DFT results

Within DFT-r2SCAN, lithium nitridovanadate (Li7VN4) [#121] (element: Li) is found to have an E_bind (least tightly bound Li atom) of 2.35 eV, a deintercalation potential of the least strongly bound Li atom of 2.35 V, a decrease in cell volume on removing the least strongly bound Li atom of 0.3 Å^3 and a ΔM_tot of the cell on removal of one Li atom of 1 μB.